According to r2SCAN, Ca4RuO6 (R-3c) has a net moment of 0.00 μB per atom.

At the r2SCAN+U level, Sr10CuFe4O20 (I4/m) shows a net moment of 0.43 μB per atom.

According to r2SCAN, Ba2Sr4Y3W6N18 (I4/mmm) has a net moment of 0.00 μB per atom.

At the r2SCAN level, Fe2Ga5Al (P21) shows a net moment of 0.00 μB per atom.

At the r2SCAN level, CsLiZn3O4 (Cm) shows a net moment of 0.00 μB per atom.

According to sX-LDA, Ba2SrIrO6 (C2/m) has a net moment of 0.30 μB per atom.

At the r2SCAN+rVV10 level, Gd3MnI3 (P21/m) shows a net moment of 0.00 μB per atom.

According to r2SCAN+rVV10, Rb2Ce2PuS6 (C2/m) has a net moment of 0.55 μB per atom.

According to r2SCAN, HfNi2B2 (I4/mmm) has a net moment of 0.00 μB per atom.

At the r2SCAN+U level, BaSr3Mo4O12 (P4/nmm) shows a net moment of 0.00 μB per atom.

At the r2SCAN level, Na6CrO4(O2)2 (P21/m) shows a net moment of 0.00 μB per atom.

According to r2SCAN, Mn3Rh13 (Amm2) has a net moment of 0.00 μB per atom.

At the PBEsol level, Tm7TiTa8C16 (P-1) (remark: 4f moments left out) shows a net moment of 0.00 μB per atom.

At the PBEsol level, La4Ni2InB6 (R-3m) shows a net moment of 0.00 μB per atom.

According to PBEsol, BaLa2FeS5 (I4/mcm) (in the ferromagnetic phase) has a net moment of 0.44 μB per atom.

According to r2SCAN, CrNi12Sb3 (P4/mmm) has a net moment of 0.24 μB per atom.

At the r2SCAN level, ErFe4B (P6/mmm) (remark: 4f moments left out) shows a net moment of 1.40 μB per atom. When ErFe4B (P6/mmm) is measured, the saturation moment per atom is 0.347 μB (CeCo4B type, 4.2 K).

At the r2SCAN level, Ag4(SO4)Te (P213) shows a net moment of 0.00 μB per atom.

According to r2SCAN+SOC, VWS4 (Amm2) has a net moment of 0.16 μB per atom.

At the r2SCAN level, Co2Pd (Fd-3m) shows a net moment of 1.40 μB per atom.

At the HSE06 level, La2Ta2(TeO4)(PO4)4(SO4) (P1) shows a net moment of 0.00 μB per atom.

According to r2SCAN, Y6CAs2 (P21/c) has a net moment of 0.21 μB per atom.

According to LAK, Ca3NiMnO6 (R-3c) (-2.4% biaxial strain in the (11-20) plane) (remark: not the ground state) has a net moment of 0.45 μB per atom.

According to HISS, Ni2Co8Pt (C2/m) (remark: doubtful: the run may have ended in a false, metastable or unconverged electronic or spin state) has a net moment of 1.64 μB per atom.

At the r2SCAN+rVV10 level, CuInAs2O4BrF (P-1) shows a net moment of 0.00 μB per atom.

At the r2SCAN+U level, RbTlCu2O2 (P-4m2) shows a net moment of 0.00 μB per atom.

At the HSE06 level, CrCo2 (C2/m) (at the lattice parameters of CrRh2) shows a net moment of 1.33 μB per atom.

At the r2SCAN level, the (0001) surface of Fe5Co2 (R-3m) (11.3 Å film) shows a net moment of 2.49 μB per atom.

At the r2SCAN level, Sc2HfB4O (R-3m) shows a net moment of 0.00 μB per atom.

According to r2SCAN, Sr2Ta2O7 (Cmc21) has a net moment of 0.00 μB per atom.

At the r2SCAN+U level, TlAgPuCl5 (C2/c) shows a net moment of 0.62 μB per atom.

At the BLYP+SOC level, Fe2Rh5Pt (I4/mmm) shows a net moment of 0.95 μB per atom.